Computed values

crystal & system & method & remark & E$_b$ (E$_F$ at midgap, positive = bound) [eV] & E$_b$ (E$_F$ at the CBM, positive = bound) [eV] \\
\hline
monoclinic hafnia & F interstitial adjacent to Lu substituting for Hf & HSE06 & Lu_Hf–F_i can rearrange into a lower defect; F_i can rearrange into a lower defect & 0.12 & 0.12 \\